DFT results

According to SG4, GaAlW4 (space group Cmmm) has an energy of mixing from W2Al and W2Ga in the I4/mmm structure of 2.278 meV/atom.